First-principles data

Compound & Symmetry & Theory & Remark & Magnetic moment per formula unit [μB] \\
\hline
Sr8CoMn7Se8O48 & P312 & r²SCAN+U & the magnetic order is undecided & 4.00 \\
Nd2Fe12P7 & #174 & DFT-r2SCAN & 4f moments left out; the magnetic order is undecided & 0.00 \\
copper(I) vanadate & #8 & r²SCAN+U & - & 0.00 \\
B18C5N17 & #82 & DFT-r2SCAN & - & 0.00 \\
In2Te3Se2 & #9 & DFT-r2SCAN & - & 0.00 \\
CoAu5 & #65 & r²SCAN-L & not the ground state & 1.91 \\
Li3NbTe4 & #215 & r²SCAN+rVV10 & - & 0.00 \\
tolbachite (copper(II) chloride) & - & r²SCAN+rVV10 & - & 0.00 \\
cesium ditungstate & #64 & DFT-r2SCAN & - & 0.00 \\
CaDyTiNbO4N2 & #6 & DFT-r2SCAN & 4f moments left out & 0.00 \\
Cu2WO5 & #12 & DFT-r2SCAN & - & 0.00 \\
chromium diselenide & #122 & DFT-PBE & - & 2.00 \\
Ni2ZnB2 & #65 & DFT-r2SCAN & - & 0.00 \\
GdAuAl4Ge2 & R-3m & DFT-PBEsol & - & 7.03 \\
Fe5Ga2Si & #123 & DFT-r2SCAN & - & 11.64 \\
Ag3BiCu3O8 & C2/m & DFT-r2SCAN & - & 0.94 \\